DFT results

When the (S_O + Sr_Hf) complex in monoclinic hafnium oxide (No. 14) is calculated with r²SCAN (remark: S_O–Sr_Hf(+4) may not be converged), the transition level above valence band (+4/+2) is 0.82 eV. We ran DD-RSH-CAM on H_i in YInF6 (No. 225) and found that its transition level above valence band (+1/-1) is 9.47 eV and its transition level below conduction band (+1/-1) is 3.80 eV. We ran HSE06 on Sr_i in strontium magnesium fluoride (No. 36) (remark: further charges may be stable) and found that its transition level above valence band (+1/0) is 8.64 eV and its transition level below conduction band (+1/0) is 0.49 eV. We ran PBE0 on S on O's site next to a vacancy of O in alpha-quartz SiO2 (P3221) and found that its transition level above valence band (0/-1) is 7.95 eV.